Computed values

| compound | space group | theory | remark | result |
|---|---|---|---|---|
| ilmenite-type CuO$_{3}$V | R-3, no. 148 | r²SCAN | - | per cent change in a-axis length for a unit-cell volume change of 1 per cent 0.23; percentage change in lattice constant c for a volume change of 1% 0.53 |
| 6R-plumbous iodide | - | r2SCAN+rVV10 | - | per cent change in a-axis length for a unit-cell volume change of 1 per cent 0.27; percentage change in lattice constant c for a volume change of 1% 0.47 |
| orthorhombic Mg$_{2}$PdSr | Cmcm, no. 63 | r²SCAN | - | per cent change in a-axis length for a unit-cell volume change of 1 per cent 0.20; per cent change in b-axis length for a unit-cell volume change of 1 per cent 0.55; percentage change in lattice constant c for a volume change of 1% 0.25 |
| rhombohedral SeTeZn$_{2}$ | R3m, no. 160 | r2SCAN+rVV10 | - | per cent change in a-axis length for a unit-cell volume change of 1 per cent 0.34; percentage change in lattice constant c for a volume change of 1% 0.32 |
| orthorhombic CoRu | Pmma, no. 51 | r²SCAN | - | per cent change in a-axis length for a unit-cell volume change of 1 per cent 0.30; per cent change in b-axis length for a unit-cell volume change of 1 per cent 0.38; percentage change in lattice constant c for a volume change of 1% 0.32 |
| monoclinic BaO$_{6}$W$_{2}$ | C2/m, no. 12 | r2SCAN+U | - | per cent change in a-axis length for a unit-cell volume change of 1 per cent 0.25; per cent change in b-axis length for a unit-cell volume change of 1 per cent 0.09; percentage change in lattice constant c for a volume change of 1% 0.65 |
| orthorhombic AuCa | Cmcm, no. 63 | r²SCAN | - | per cent change in a-axis length for a unit-cell volume change of 1 per cent 0.53; per cent change in b-axis length for a unit-cell volume change of 1 per cent 0.26; percentage change in lattice constant c for a volume change of 1% 0.21 |
| ThCr2Si2-type Co$_{2}$Si$_{2}$Sr | I4/mmm, no. 139 | r²SCAN | - | per cent change in a-axis length for a unit-cell volume change of 1 per cent 0.10; percentage change in lattice constant c for a volume change of 1% 0.81 |
| hexagonal Co$_{6}$Ge$_{6}$Ti | P6/mmm, no. 191 | r²SCAN | - | per cent change in a-axis length for a unit-cell volume change of 1 per cent 0.38; percentage change in lattice constant c for a volume change of 1% 0.23 |
| α-tungsten monoboride | I4$_{1}$/amd, no. 141 | r²SCAN | - | per cent change in a-axis length for a unit-cell volume change of 1 per cent 0.33; percentage change in lattice constant c for a volume change of 1% 0.33 |
| rhombohedral O$_{6}$Sc$_{3}$V | R-3, no. 148 | r2SCAN+U | - | per cent change in a-axis length for a unit-cell volume change of 1 per cent 0.31; percentage change in lattice constant c for a volume change of 1% 0.39 |
| NaZnMoO4(OH) | Pnma | r²SCAN | - | per cent change in a-axis length for a unit-cell volume change of 1 per cent 0.29; per cent change in b-axis length for a unit-cell volume change of 1 per cent 0.41; percentage change in lattice constant c for a volume change of 1% 0.31 |
| NiAs-type CoS | P63/mmc | r²SCAN | In frozen waves, with the same functional and other k-points, the mode nearest to the one at 643i cm⁻¹ lies at 354i, so that frequency is doubtful | per cent change in a-axis length for a unit-cell volume change of 1 per cent 0.40; percentage change in lattice constant c for a volume change of 1% 0.21 |